compound  symmetry  method  energy above hull (E_hull) [meV/atom]  crystal binding energy relative to isolated atoms [eV atom⁻¹]  DOS at the Fermi level [per eV per atom]  γ_band [mJ/(mol K²)]  calculated density [g/cm³]  ΔH_f (incl. SOC) [eV atom⁻¹]
BaMgSb2  I4/mmm  r²SCAN+rVV10  8  3.34  0.16  1.52  5.25  -0.932
WMoIrPt  Pmmm  DFT (r2SCAN)  42  6.88  0.51  4.76  18.48  -0.276